Simulation summary

With DFT-PBEsol, we obtain for BaTiN2 (space group P4/nmm) a c33 of 137.9 GPa, a c44 of 35.16 GPa, a νH of 0.314, an aggregate compressional wave velocity VP of 5.593 km/s, a transverse acoustic velocity vT in polycrystalline form of 2.913 km/s and a Debye temperature from elastic wave velocities of 388.8 K.
Calculations on TaV2N3 (space group P4/mmm) with DFT-PBEsol yield a c33 of 499.7 GPa, a c44 of 72.45 GPa, a νH of 0.343, an aggregate compressional wave velocity VP of 7.139 km/s, a transverse acoustic velocity vT in polycrystalline form of 3.493 km/s and a Debye temperature from elastic wave velocities of 527.9 K.